DFT results

According to OFR2, PtAgCu2 (Cmmm, #65) has a density of states within about 0.2 eV of the Fermi energy of 0.306 states/eV per atom and a ⟨vF⟩ of 7.393 10⁵ m/s.
According to r2SCAN+rVV10, LiMnUSe4 (Imma) has a Drude plasma frequency of 1.09 eV, a Fermi velocity vF (rms) of 1.96 ×10⁵ m/s, a ρ·λ of 88.2 ×10⁻¹⁶ Ω m², a lowest plasma frequency ωp of 0.87 eV, a maximum plasma frequency of 1.35 eV and a product of resistivity and electron mean free path along the most favourable axis of 57.2 ×10⁻¹⁶ Ω m².
At the r2SCAN+rVV10 level, La3Au3Bi4 (I-43d, #220) (at 600 kelvin) shows a frequency ω at which the normalized cumulative κL reaches 50% of 24 1/cm and a frequency ω at which the normalized cumulative κL reaches 90% of 50 1/cm.
According to r2SCAN+rVV10, RaCd2P2 (P-3m1, #164) has an E above hull of 0.0 meV per atom, a crystal binding energy relative to isolated atoms of 2.97 eV atom⁻¹, a mass density of 6.45 g/cc and an energy of formation including the spin-orbit interaction of -0.681 eV atom⁻¹.